DFT results

Task: estimate the r2SCAN with HSE06 band edges result for lithium on the lanthanum site in La5 Li5 N12 Si4 [P-4b2, No. 117] (Wyck. 2d, x/a = 0, y/b = 0.5, z/c = 0.5) (remark: further charges may be stable).
Answer: unpaired electrons (charge +2) 2, unpaired electrons (charge 0) 2, unpaired electrons (charge -1) 1 and unpaired electrons (charge -2) 0.00